{"formula": "AgAuInSb", "sg": "P3m1", "xc": "DFT (LDA)", "enthalpy of formation [eV per atom]": -0.11}
{"formula": "RhGeTe", "sg": "Pbca", "case": "vacant Rh site", "xc": "r2SCAN with HSE06 band edges", "no. of unpaired e⁻ (charge +1)": 0.00, "no. of unpaired e⁻ (charge 0)": 1}
{"formula": "BiMoN3", "sg": "Cmcm", "xc": "DD-r2SCANH", "theoretical band gap [eV]": 0.89}
{"formula": "Ge3N4", "sg": "P31c", "xc": "DFT-r2SCAN", "hole effective mass m_h* in the (001) plane [m₀]": 45, "hole mass parallel to the c-axis [m₀]": 0.51}
{"formula": "strontium hafnium sulfide (SrHfS3)", "sg": "R-3", "xc": "revTPSS", "V/N [Å³ per atom]": 25.3}
{"formula": "Fe2Pd6Ga", "sg": "C2/m", "xc": "DFT-r2SCAN", "occupation n_4p per Ga atom": 2.1, "DOS-weighted average of E − E_F over occupied Ga 4p states [eV]": -3.63}
{"formula": "RbCuS", "sg": "Pnma", "xc": "r2SCAN+rVV10", "conduction-band density-of-states effective mass [m₀]": 0.83, "electron effective density of states (Nc) at 300 K [per cm³]": 1.9e+19, "energy separation between the two lowest conduction bands [eV]": 0.07, "hole effective mass m_h* [m₀]": 1.0, "hole DOS mass m_dh [m₀]": 5.4, "N_V (300 K) [per cm³]": 3.2e+20}
{"formula": "TiFe4In", "sg": "F-43m", "xc": "DFT-r2SCAN", "remark": "doubtful", "DOS near E_F (about ±0.2 eV) [states/eV per atom]": 0.806, "spin polarization ratio near the Fermi energy [%]": -34.43, "Voigt–Reuss–Hill shear modulus [GPa]": 80.43, "Young's modulus (Voigt–Reuss–Hill average) [GPa]": 197.8, "C11 [GPa]": 207.2, "C12 [GPa]": 79.02}
{"formula": "ZnSn", "sg": "P6_3/mmc", "xc": "DFT-r2SCAN", "unscreened plasma frequency [eV]": 8.24, "rms Fermi velocity ⟨v_F²⟩^(1/2) [×10⁵ m/s]": 12.1, "electrical resistivity times electron MFP [×10⁻¹⁶ Ω m²]": 9.14, "minimum plasma energy ħω_p [eV]": 8.15, "max. plasma freq. [eV]": 8.41, "ρ × λ (best axis) [×10⁻¹⁶ Ω m²]": 8.70}
{"formula": "RbScAu2Sb2", "sg": "P-3m1", "xc": "r2SCAN+rVV10", "principal component of the electric field gradient at the rubidium site [×10²¹ V/m²]": -1.45, "Rb quadrupolar asymmetry parameter η_Q": 0.00, "magnitude of e²qQ/h at the Rb site [MHz]": 4.66, "maximum rubidium nuclear quadrupole resonance (NQR) frequency [MHz]": 2.33, "principal component of the electric field gradient at the scandium site [×10²¹ V/m²]": 1.34, "Sc quadrupolar asymmetry parameter η_Q": 0.00}
{"formula": "hematite (iron sesquioxide)", "case": "(10-11) surface plane, top layer O, then Fe", "xc": "r2SCAN+U", "displacement of surface oxygen atoms away from the middle of the slab [Å]": 0.02}
{"formula": "Bi2ScInO6", "sg": "R3", "xc": "DFT-HSE06", "electronic dielectric constant": 5.04, "RI": 2.25, "double refraction": 0.062, "sub-bandgap reflectance": 0.147, "optical polarizability [Å³ per formula unit]": 19.4}
{"formula": "lithium zinc niobate (LiZnNbO4)", "sg": "Imma", "xc": "r2SCANh", "magnetization M [μB/atom]": 0.00}
{"formula": "Nb2Co3Ga", "sg": "P63/mmc", "xc": "r2SCAN+DMFT at 600 K with a fixed double counting", "magnetic-ion character at the poorer band edge in DMFT, set to 0 if gapless or if a wide band determines the gap [%]": 0.00, "average long-lived magnetic moment of the Co atoms from DMFT [μ_B]": 0.28}
{"formula": "PrP5", "sg": "P21/m", "xc": "DFT-HSE06", "relaxation-time-normalized electrical conductivity of the undoped crystal at 300 K [×10¹⁸ per Ω m s]": 5.1e-05, "relaxation-time-normalized electrical conductivity of the undoped crystal at 600 K [×10¹⁸ per Ω m s]": 0.024, "relaxation-time-normalized electrical conductivity of the undoped crystal at 900 K [×10¹⁸ per Ω m s]": 0.24}
{"formula": "Ba3Sc2S6", "sg": "I4/mmm", "case": "electrons", "xc": "HSE06 + spin-orbit coupling", "Seebeck coefficient S at T = 900 K and doping concentration 1e+18 cm⁻³ [uV/K]": -614, "Seebeck coefficient S at T = 900 K and doping concentration 1e+19 cm⁻³ [uV/K]": -416, "Seebeck coefficient S at T = 900 K and doping concentration 1e+20 cm⁻³ [uV/K]": -218, "Seebeck coefficient S at T = 900 K and doping concentration 1e+21 cm⁻³ [uV/K]": -67}